GW (G₀W₀@HSE06) predicts that monoclinic Ge3TeSe2 (P21/m, monoclinic) has a calculated VBM–CBM gap of 0.62 eV.

DFT-LDA gives orthorhombic AgTaWMo (Pmmm, orthorhombic) a calculated VBM–CBM gap of 0.00 eV.